compound  symmetry  system  functional  remark  result
Hf<sub>2</sub>PdCu  P4/mmm  -  WC  -  volume 17.1 Å³/atom
Pd<sub>5</sub>Pt<sub>4</sub>Zn  Pmmm  -  DFT-r2SCAN  -  field gradient Vzz (Zn) 3.50 ×10²¹ V/m²; field gradient's asymmetry (Zn) 0.07; quadrupole coupling size (Zn) 10.3 MHz; highest NQR line (Zn) 3.10 MHz
KCN<sub>4</sub>HO<sub>5</sub>  Cc  -  DFT-r2SCAN  -  lattice constant a 13.63 Å; lattice constant b 6.119 Å; lattice constant c 9.479 Å
amorphous Se<sub>0.64</sub>In<sub>0.19</sub>Si<sub>0.17</sub>  -  -  r²SCAN+rVV10  a learned potential made the glass  density 4.29 g/cm³
Hf<sub>2</sub>CO<sub>2</sub>  P-3m1  -  r²SCAN+rVV10  -  density 11.58 g/cm³; energy above competing phases 105 meV/atom; cohesive energy 8.02 eV/atom; states at Fermi level 0.05 per eV per atom
C<sub>6</sub>H<sub>6</sub>CdN<sub>4</sub>O<sub>4</sub>  P-1  mobile holes (h⁺)  r²SCAN + SOC  The holes are so heavy that they may hop rather than move in bands, which the calculation assumes  Seebeck coefficient at 900 K (doping 1e+18 per cm³) 763 μV/K; Seebeck coefficient at 900 K (doping 1e+19 per cm³) 564 μV/K; Seebeck coefficient at 900 K (doping 1e+20 per cm³) 366 μV/K; Seebeck coefficient at 900 K (doping 1e+21 per cm³) 167 μV/K
Sr<sub>2</sub>Pt(OH)<sub>8</sub>  P2<sub>1</sub>/c  vacancy on the oxygen sublattice, lattice site 4e (0.44, 0.73, 0.47), growth environment where the defect forms most readily  r²SCAN with HSE06 band edges  further charges may be stable  formation energy with Fermi level at valence band top (charge 0) 2.55 eV
SrMg<sub>3</sub>GeN<sub>4</sub>  Cm  -  DFT-HSE06  -  computed band gap 2.42 eV
Mn<sub>3</sub>Al  I4/mmm  -  DFT-r2SCAN  -  absorption of a small sphere in water (400 to 700 nm) 14 μm²/μm³; absorption of a small sphere in water (700 to 1350 nm) 5.9 μm²/μm³
Ir<sub>3</sub>Sn<sub>2</sub>Bi  P-62m  (10-11)-oriented surface  DFT-r2SCAN  -  work function 4.67 eV
bixbyite In2O3  Ia-3  Ge on In's site next to Mg on In's site  DFT-r2SCAN  -  binding energy (positive if they attract) (Ge_In(+1) + Mg_In(0) → Ge_In–Mg_In(+1)) 0.15 eV; binding energy (positive if they attract) (Ge_In(+1) + Mg_In(-1) → Ge_In–Mg_In(0)) 0.39 eV
Cs<sub>3</sub>SrMn<sub>2</sub>Cl<sub>9</sub>  P-3m1  -  r²SCAN+U+rVV10  -  nearest neighbours (Mn–Cl) 2.52 Å; nearest neighbours (Sr–Cl) 2.80 Å; nearest neighbours (Cs–Cl) 3.68 Å
CaCo<sub>2</sub>CP  Cmcm  -  DFT-r2SCAN  -  elastic constant (C11) 256 GPa; elastic constant (C12) 84.2 GPa; elastic constant (C13) 95.4 GPa; elastic constant (C22) 356 GPa; elastic constant (C23) 65.9 GPa; elastic constant (C33) 319 GPa
Sr<sub>2</sub>Pt<sub>3</sub>Zn<sub>4</sub>Ga  P-4m2  -  DFT-r2SCAN  -  resistivity times mean free path along worst axis 22.7 ×10⁻¹⁶ Ω m²
MnFe<sub>3</sub>Co<sub>3</sub>  Fmm2  under uniaxial strain of -1.2% in the [010] direction  PBEsol+DMFT  -  largest lasting moment of a d shell in the paramagnet 2.758 μB; largest instantaneous moment of a d shell 3.168 μB
Sr<sub>2</sub>Pt<sub>4</sub>Zn<sub>3</sub>Ga  P-4m2  -  DFT-r2SCAN  -  volume 19.5 Å³/atom
ilmenite-type MgSnO<sub>3</sub>  -  wavelength: 213, thickness: 1200, diameter: 40, bias: 3, gap: HSE06, bands: semilocal, electron mobility: 85  a photodiode's simulation (drift-diffusion from r²SCAN and HSE06, with an input set by hand)  with an input set by hand  photodiode bandwidth 13.46 GHz; quantum efficiency at 213 nm 100 %; bandwidth-efficiency product 13.46 GHz; saturation current density 1418.8 A/cm²
CoRh2TiO6  R3  -  r²SCAN+U  -  nearest neighbours (Ti–O) 1.90 Å; nearest neighbours (Co–O) 1.99 Å; nearest neighbours (Rh–O) 2.03 Å
K<sub>2</sub>MgCl<sub>4</sub>  Pnma  temperature: 300  Boltzmann equation in PET-MAD, on a structure that the potential relaxed and DFT didn't  -  mean lattice thermal conductivity at 300 K by the Boltzmann equation in a learned potential 0.77 W/(m K); lattice thermal conductivity in its best direction at 300 K by the Boltzmann equation in a learned potential 1.05 W/(m K); lattice thermal conductivity in its worst direction at 300 K by the Boltzmann equation in a learned potential 0.54 W/(m K); ratio of the best direction's lattice thermal conductivity to the worst's at 300 K by the Boltzmann equation in a learned potential 1.95; mean lattice thermal conductivity with one isotope of each element at 300 K by the Boltzmann equation in a learned potential 0.78 W/(m K); mean width of the phonons, as a share of their frequency, at 300 K by the Boltzmann equation in a learned potential 5.72 %
K<sub>2</sub>ZnCoF<sub>6</sub>  P4/mmm  -  r²SCAN+U  -  energy above hull 1 meV/atom; density 3.94 g/cm³
Pd<sub>3</sub>AuB  Pm-3m  -  DFT-r2SCAN  -  absorption of a small sphere in water (400 to 700 nm) 21 μm²/μm³; absorption of a small sphere in water (700 to 1350 nm) 3.9 μm²/μm³
CaC<sub>12</sub>  P6/mmm  -  r²SCAN+rVV10  -  elastic constant (C11) 901 GPa; elastic constant (C12) 115 GPa; elastic constant (C13) 20.2 GPa; elastic constant (C33) 68.5 GPa; elastic constant (C44) 5.4 GPa
MnSnRuO6  P42nm  -  r²SCAN+U  -  bulk modulus 213 GPa
Ba<sub>2</sub>Mg<sub>2</sub>As<sub>2</sub>O  C2/m  mobile holes (h⁺)  HSE06 + SOC  -  Seebeck coefficient at 900 K (doping 1e+18 per cm³) 737 μV/K; Seebeck coefficient at 900 K (doping 1e+19 per cm³) 539 μV/K; Seebeck coefficient at 900 K (doping 1e+20 per cm³) 342 μV/K; Seebeck coefficient at 900 K (doping 1e+21 per cm³) 158 μV/K